PrPS₄ (space group I4₁/acd); r²SCAN; isochoric heat capacity (50 K) 35.4 J/(mol K); isochoric heat capacity (100 K) 74.4 J/(mol K); isochoric heat capacity (200 K) 112.2 J/(mol K); isochoric heat capacity (298 K) 129.0 J/(mol K); isochoric heat capacity (600 K) 143.4 J/(mol K); isochoric heat capacity (1000 K) 147.6 J/(mol K)